Calculated properties

r²SCAN+rVV10 gives Tb2Ni2Sn in P4/mbm an E_form of -0.6 eV atom⁻¹.
HSE predicts that MgScPdCu in #216 (remark: without LO-TO splitting) has a top zone-centre optical mode of 267 cm^-1.
HSE predicts that an Ag(In) center in amorphous In2O3 (mean of the individual site values) (remark: this method missed its lab check; a learned potential made the glass) has a vertical transition level (-1 → 0) relative to the valence band maximum of 0.47 eV, a vertical charge transition level below the CBM, charge -1 to 0 of 1.65 eV, a vertical transition level (-2 → -1) relative to the valence band maximum of 1.10 eV and a vertical charge transition level below the CBM, charge -2 to -1 of 1.02 eV.
r²SCAN predicts that VW5Mo2 in #139 has a V 3d electron count per atom (filled states) of 3.9, a V 3d-band center vs. EF (occupied states) of -1.94 eV, a W 5d electron count per atom (filled states) of 4.9, a W 5d-band center vs. EF (occupied states) of -2.94 eV, a Mo 4d electron count per atom (filled states) of 5.2 and a Mo 4d-band center vs. EF (occupied states) of -3.04 eV.
PBEsol+DMFT gives ZrCo2Zn in #225 a largest persistent d-electron local moment in the paramagnet of 0.096 μ_B, a largest instantaneous d-shell magnetic moment of 1.389 μ_B and a quasiparticle mass renormalization of 1.313.
r²SCAN gives a TaMn2Fe6(22-43) slab in #148 a vacuum work function of 3.7 eV.
r²SCAN+rVV10 predicts that NaTl2CuTe2 in Ibam has an occupied Te 5s band centre relative to the VBM of -10.84 eV, a Te 5p electron count per atom (filled states) of 4.6 and an occupied Te 5p band centre relative to the VBM of -2.20 eV.
r²SCAN gives CuAuO2 in P63/mmc a mean Cu spin magnetic moment including the spin polarization it induces of 1.67 μ_B.